Hg2As3P in P212121, temperature: 300
functional: Boltzmann equation in r2SCAN
mean lattice thermal conductivity at 300 K by the Boltzmann equation in r2SCAN: 0.55 W/(m K)
lattice thermal conductivity in its worst direction at 300 K by the Boltzmann equation in r2SCAN: 0.51 W/(m K)
ratio of the best direction's lattice thermal conductivity to the worst's at 300 K by the Boltzmann equation in r2SCAN: 1.17
mean width of the phonons, as a share of their frequency, at 300 K by the Boltzmann equation in r2SCAN: 4.00 %
share of the lattice thermal conductivity that is tunnelling between modes at 300 K by the Boltzmann equation in r2SCAN: 15.32 %

rubidium zinc tin antimonide (Rb2Zn3Sn2Sb6) in I-43m, temperature: 300
functional: Boltzmann equation in r2SCAN
mean lattice thermal conductivity at 300 K by the Boltzmann equation in r2SCAN: 1.12 W/(m K)
lattice thermal conductivity in its worst direction at 300 K by the Boltzmann equation in r2SCAN: 1.12 W/(m K)
ratio of the best direction's lattice thermal conductivity to the worst's at 300 K by the Boltzmann equation in r2SCAN: 1.00
mean width of the phonons, as a share of their frequency, at 300 K by the Boltzmann equation in r2SCAN: 1.80 %
share of the lattice thermal conductivity that is tunnelling between modes at 300 K by the Boltzmann equation in r2SCAN: 13.31 %

dibismuth tetroxide (BiO2) in C2/c, temperature: 300, grain: 50
functional: Boltzmann equation in r2SCAN+rVV10
mean lattice thermal conductivity at 300 K by the Boltzmann equation in r2SCAN: 4.88 W/(m K)
lattice thermal conductivity in its worst direction at 300 K by the Boltzmann equation in r2SCAN: 3.93 W/(m K)
ratio of the best direction's lattice thermal conductivity to the worst's at 300 K by the Boltzmann equation in r2SCAN: 1.63
mean width of the phonons, as a share of their frequency, at 300 K by the Boltzmann equation in r2SCAN: 2.04 %
share of the lattice thermal conductivity that is tunnelling between modes at 300 K by the Boltzmann equation in r2SCAN: 5.62 %
mean lattice thermal conductivity in r2SCAN with dispersion forces at 300 K in grains of 50 nm: 3 W/(m K)

Si3C2S2 in P-4m2, temperature: 300
functional: Boltzmann equation in r2SCAN+D4
mean lattice thermal conductivity at 300 K by the Boltzmann equation in r2SCAN: 111.21 W/(m K)
lattice thermal conductivity in r2SCAN with dispersion forces at 300 K in the worst direction: 6.47 W/(m K)
ratio of the best direction's lattice thermal conductivity to the worst's at 300 K by the Boltzmann equation in r2SCAN: 25.28
mean width of the phonons, as a share of their frequency, in r2SCAN with dispersion forces at 300 K: 0.3 %
share of the lattice thermal conductivity that is tunnelling between modes at 300 K by the Boltzmann equation in r2SCAN: 0.09 %